[HSE06 hybrid DFT] intermetallic Rb3KZn2Sn2 (No. 6): heat of formation = -0.18 eV per atom
[r2SCAN meta-GGA] ScMgPt2Ga2 (P-3m1): bulk modulus = 123 GPa